GGA-PBEsol gives Ba2CaZn3O3S3 (R3) (-1.5% biaxial strain in the (0001) plane) a lowest zone-center optical phonon frequency (negative if imaginary) of 59.16 cm⁻¹, an average high-frequency dielectric constant of 5.159, a direction-averaged n(0) of 2.271 and an extraordinary minus ordinary refractive index of -0.225.

PET-OMat-S (machine-learned potential) gives PtRhMoTa (Pmmm) a lowest zone-center optical phonon frequency (negative if imaginary) of 100.9 cm⁻¹.

LDA gives K₂SiH₆ (Fm3̄m) a lowest zone-center optical phonon frequency (negative if imaginary) of 146.0 cm⁻¹.

HSE06 gives ordered Cd₀.₂₅Zn₀.₇₅Se (P4̄m2) a lowest zone-center optical phonon frequency (negative if imaginary) of 47.33 cm⁻¹.

r²SCAN predicts that elpasolite BiAgCs₂Cl₆ (under biaxial strain of -2.4% in the (001) plane, other dimensions fixed) has a lowest zone-center optical phonon frequency (negative if imaginary) of -28.31 cm⁻¹, an average high-frequency dielectric constant of 3.952, a direction-averaged n(0) of 1.988 and an extraordinary minus ordinary refractive index of -0.030.

r²SCAN predicts that AlBaSiN₃ (P2₁) has a lowest zone-center optical phonon frequency (negative if imaginary) of 113.2 cm⁻¹.

LDA predicts that LiRhSe2 (R-3m) has a lowest zone-center optical phonon frequency (negative if imaginary) of 165.6 cm⁻¹.

GGA-PBEsol predicts that α-V₂Zn₂O₇ (C2/c) has a lowest zone-center optical phonon frequency (negative if imaginary) of 72.26 cm⁻¹, an average high-frequency dielectric constant of 4.477 and a direction-averaged n(0) of 2.116.